DFT results

## P-3m1 BaMg2Bi2(0001) on F-43m AlSb(110)
r2SCAN+rVV10 with HSE06 band edges results
conduction offset (film less substrate): -0.50 eV